Computed values

| Compound | Symmetry | System | Method | Result |
|---|---|---|---|---|
| Cu$_2$HgSiTe$_4$ (001) (I$\bar{4}$2m)/Bi$_2$OS$_2$ (001) (P4/nmm) | - | - | r2SCAN+rVV10 | interfacial work of separation 0.45 J m⁻²; d$_{min}$ (film–substrate) 2.29 angstrom |
| CaYNi$_4$In$_2$ | Pmm2, no. 25 | - | DFT (r2SCAN) | product of resistivity and electron mean free path along the least favourable axis 17.3 ×10⁻¹⁶ Ω m² |
| Sr$_2$Zn$_2$Al | Immm, no. 71 | - | DFT (r2SCAN) | bulk modulus K 34 GPa |
| BiNbO$_4$ | Pnna, no. 52 | conduction electrons | r2SCAN with spin–orbit coupling | absolute Seebeck coefficient S(T = 300 K) at doping level N = 1e+18 cm⁻³ -654 uV/K; absolute Seebeck coefficient S(T = 300 K) at doping level N = 1e+19 cm⁻³ -457 uV/K; absolute Seebeck coefficient S(T = 300 K) at doping level N = 1e+20 cm⁻³ -269 uV/K; absolute Seebeck coefficient S(T = 300 K) at doping level N = 1e+21 cm⁻³ -112 uV/K |